{"compound": "Pt7InGe2", "space_group": "I4/mmm", "method": "r²SCAN", "remark": "metallic, and in good metals electrons carry most of the heat", "B/G": 3.62, "longitudinal speed of sound [km/s]": 4.16, "vt [km/s]": 1.87, "mean sound speed [km/s]": 2.11, "TD [K]": 247, "minimum lattice thermal conductivity κ_min [W/m-K]": 0.68}
{"compound": "monoclinic Cu₂GaAlO₂(AsO₄)₂", "space_group": "P2₁, monoclinic", "method": "r2SCAN+U", "shortest As–O bond length [Å]": 1.68, "shortest Al–O bond length [Å]": 1.75, "shortest Ga–O bond length [Å]": 1.82, "shortest Cu–O bond length [Å]": 1.94}
{"compound": "tetragonal CdZnSi₂P₄", "space_group": "I4̄, tetragonal", "system": "substitutional O on the P site", "method": "r2SCAN with HSE06 band edges", "(1+/1-) charge transition level above the VBM [eV]": 1.55, "(1+/1-) charge transition level below the CBM [eV]": 0.58}
{"compound": "K2CeYTe4", "space_group": "P2/m", "method": "r2SCAN+rVV10 shifted to the HSE06 gap", "refractive index extrapolated to infinite wavelength": 2.34, "optical permittivity ε_opt": 5.50, "optical constant n at 589 nm": 2.53, "optical birefringence (λ → ∞)": 0.142, "optical anisotropy Δn (589 nm)": 0.212, "energy at which direct absorption first reaches 1 per micrometre [eV]": 3.08}
{"compound": "CuZn2F8", "space_group": "C2/m", "method": "r²SCAN", "average Cu Bader charge [e]": 1.81, "average Zn Bader charge [e]": 1.64, "average F Bader charge [e]": -0.64}
{"compound": "orthorhombic Sc₂ZrRh₃Ge₃", "space_group": "Amm2, orthorhombic", "method": "r²SCAN", "unscreened Drude plasma frequency ħω_p [eV]": 3.79, "unscreened plasma energy (minimum over polarisation directions) [eV]": 1.77, "first (lowest) plasmon energy [eV]": 17.00, "solar absorptivity of the opaque material [%]": 46, "luminous transmittance of a 10 nm thick film [%]": 26, "bandwidth of hyperbolic dispersion [eV]": 0.43}
{"compound": "orthorhombic AlO₂H(100)/tetragonal ZrO₂(100) interface", "method": "r2SCAN+rVV10", "ideal work of separation [J/m²]": 1.26, "shortest film–substrate distance [Å]": 0.972, "interface dipole potential [eV]": 0.250}
{"compound": "monoclinic FeSiB", "space_group": "C2/m, monoclinic", "method": "GGA-PBEsol", "largest phonon-limited transport spin polarisation along any direction [%]": 0.00, "magnitude of the average transport spin polarization (electron–phonon scattering only) [%]": 0.00, "electrical resistivity due to phonon scattering at 300 K along the least resistive direction [uOhm cm]": 37.88}
{"compound": "monoclinic AgCrP₂Se₆", "space_group": "C2, monoclinic", "method": "r2SCAN+rVV10 and PBEsol+U", "highest infrared-active longitudinal optical mode frequency [cm⁻¹]": 495}
{"compound": "amorphous Si3N4", "system": "Ag on Si's site", "method": "HSE", "remark": "this method missed its lab check in oxides; a learned potential made the glass; only 3 of 6 sites gave a value", "standard deviation over sites of the vertical charge transition level above the VBM, charge -1 to 0 [eV]": 0.09, "standard deviation over sites of the vertical charge transition level above the VBM, charge -2 to -1 [eV]": 0.04}
{"compound": "ZnGa2SiAs4", "space_group": "I-42m", "system": "at 300 K", "method": "r²SCAN", "a-axis lattice thermal conductivity [W/m-K]": 25, "lattice contribution to the b-axis thermal conductivity [W/m-K]": 25, "lattice thermal conductivity κl in the c direction [W/m-K]": 24}
{"compound": "BaGa2Se2S2", "space_group": "Cccm", "system": "holes", "method": "r2SCAN+SOC", "largest ratio of power factor to scattering time at 300 K [×10¹⁰ W/(m K² s)]": 7.2, "largest ratio of power factor to scattering time at 600 K [×10¹⁰ W/(m K² s)]": 16, "largest ratio of power factor to scattering time at 900 K [×10¹⁰ W/(m K² s)]": 24}
{"compound": "Li2FeV(P2O7)2", "space_group": "P1", "method": "r2SCAN+U", "energy above hull (E_hull) [meV/atom]": 0.0, "mass per unit volume [g/cm^3]": 3.00}
{"compound": "orthorhombic NiRhB", "space_group": "Fdd2, orthorhombic", "method": "r²SCAN", "real dielectric function ε1(633 nm)": -2.0, "ε2 at 633 nm": 18}
{"compound": "triclinic PbAsF₅", "space_group": "P1, triclinic", "method": "r2SCAN shifted to the HSE06 gap", "RI at 589 nm (vibration direction 29° from a)": 1.72, "real part of the refractive index at 589 nm with the electric field 27° off the b axis": 1.75, "n at 589 nm along the indicatrix axis 26° from the crystallographic c axis": 1.80}
{"compound": "AuSe", "space_group": "I4/m", "observed": "AuSe (α, C2/m): formation enthalpy = -1.9 kcal/mol (298 K)", "method": "r2SCAN+rVV10", "formation energy from the elements [eV per atom]": -0.01}
{"compound": "tetragonal ScFeC₂", "space_group": "P4/nmm, tetragonal", "method": "r²SCAN", "second-order elastic constant C11 [GPa]": 287, "second-order elastic constant C12 [GPa]": 161, "second-order elastic constant C13 [GPa]": 68.6, "second-order elastic constant C33 [GPa]": 410, "second-order elastic constant C44 [GPa]": 66.6, "second-order elastic constant C66 [GPa]": 179}
{"compound": "monoclinic K₂NaCrBr₆", "space_group": "P2₁/c, monoclinic", "method": "r2SCAN+U+rVV10", "Curie transition temperature [K]": 3.9, "magnetic ordering temperature in the mean-field approximation [K]": 5.1, "θCW [K]": 5.1, "total magnon bandwidth W_mag [meV]": 1.3, "spin-wave stiffness constant D [meV Å²]": 7.7, "exchange stiffness A [pJ/m]": 0.03}
{"compound": "alpha-GaPO4", "space_group": "P3121", "system": "F on O's site, site 6c at 0.13 0.73 0.8", "method": "r2SCAN with HSE06 band edges", "(1+/1-) charge transition level above the VBM [eV]": 4.52, "(1+/1-) charge transition level below the CBM [eV]": 2.17}
{"compound": "orthorhombic IrAsS", "space_group": "Pca2₁, orthorhombic", "system": "holes", "method": "HSE06+SOC", "Seebeck coefficient (1e+18 cm⁻³ doping, 300 K) [uV/K]": 636, "Seebeck coefficient (1e+19 cm⁻³ doping, 300 K) [uV/K]": 438, "Seebeck coefficient (1e+20 cm⁻³ doping, 300 K) [uV/K]": 247, "Seebeck coefficient (1e+21 cm⁻³ doping, 300 K) [uV/K]": 91}
{"compound": "monoclinic ZrS₃", "space_group": "P2₁/m, monoclinic", "system": "-1% axial strain in the [100] direction", "method": "PET-OMat-S+D3(BJ) (machine-learned potential)", "cell volume per atom [Å³/atom]": 20.0}
{"compound": "monoclinic LiNiOF₂", "space_group": "P2₁/c, monoclinic", "method": "r2SCAN+U shifted to the HSE06 gap", "n at 589 nm along the indicatrix axis 44° from the crystallographic c axis": 1.58, "RI at 589 nm (vibration direction 14° from a)": 1.68, "refractive index nb at 589 nm": 1.69}
{"compound": "cubic SrO(100)/tetragonal Cu₂ZnSnS₄(100) interface", "method": "r2SCAN+rVV10", "ideal work of separation [J/m²]": 0.537, "shortest film–substrate distance [Å]": 1.72, "interface dipole potential [eV]": -2.24}
{"compound": "tetragonal NiSb₂O₆", "space_group": "P4₂/mnm, tetragonal", "system": "evaluated at temperature T = 600 K", "method": "r2SCAN+U", "a-axis lattice thermal conductivity [W/m-K]": 12, "lattice contribution to the b-axis thermal conductivity [W/m-K]": 12, "lattice thermal conductivity κl in the c direction [W/m-K]": 15}
{"compound": "cubic RbCl(100) with a tetragonal BaTiO₃(100) overlayer", "method": "r2SCAN+rVV10 with HSE06 band edges", "ΔEv (BaTiO₃ relative to RbCl) [eV]": 0.67, "ΔEc (BaTiO₃ relative to RbCl) [eV]": -2.33}
{"compound": "orthorhombic GaAl₂B₂N₅", "space_group": "Imm2, orthorhombic", "system": "under 4 GPa", "method": "GGA-PBEsol", "lowest optical-branch frequency at the BZ center (negative for an imaginary mode) [cm⁻¹]": 180.2, "average lattice thermal conductivity at 300 K [W/m-K]": 63.85, "orientation-averaged phonon thermal conductivity at 300 K for isotopically pure material [W/m-K]": 66.78}
{"compound": "K3BeZr6Cl15", "space_group": "C2/c", "method": "r2SCAN+rVV10", "Vzz(Be) [×10²¹ V/m²]": 0.028, "η of the EFG at Be": 0.41, "Be quadrupolar coupling magnitude [MHz]": 0.035, "Be NQR frequency ν_NQR (highest line) [MHz]": 0.018}
{"compound": "tetragonal Cr₂Ni₉Ga", "space_group": "P4/mmm, tetragonal", "method": "r²SCAN", "CIELAB lightness": 86, "CIELAB a* (+ red, − green)": -1, "b*": 4, "CIELAB chroma": 4}
{"compound": "MgO", "space_group": "Fm-3m", "system": "N on O's site next to a vacancy of O", "method": "HSE", "pair binding energy for N(O)⁰ + V(O)²⁺ -> (N(O)-V(O))²⁺ (isolated defects minus complex) [eV]": 0.27, "pair binding energy for N(O)¹⁻ + V(O)²⁺ -> (N(O)-V(O))¹⁺ (isolated defects minus complex) [eV]": 1.21, "pair binding energy for N(O)¹⁻ + V(O)¹⁺ -> (N(O)-V(O))⁰ (isolated defects minus complex) [eV]": 0.61, "pair binding energy for N(O)¹⁻ + V(O)⁰ -> (N(O)-V(O))¹⁻ (isolated defects minus complex) [eV]": 0.06}
{"compound": "amorphous Ge13Se57S30", "method": "r2SCAN+rVV10", "remark": "a learned potential made the glass", "harmonic lattice specific heat CV at 500 K [J/g·K]": 0.378, "harmonic lattice specific heat CV at 600 K [J/g·K]": 0.381}
{"compound": "La5RuTe4", "space_group": "I4/m", "method": "r2SCAN+rVV10", "Vzz(Ru) [×10²¹ V/m²]": -31.9, "η of the EFG at Ru": 0.00, "Ru quadrupolar coupling magnitude [MHz]": 354, "Ru NQR frequency ν_NQR (highest line) [MHz]": 106, "Vzz(Te) [×10²¹ V/m²]": -5.72, "η of the EFG at Te": 0.57}
{"compound": "cubic MgPd₂Ag", "space_group": "Fm3̄m, cubic", "method": "GGA-PBEsol", "cell volume per atom [Å³/atom]": 15.5}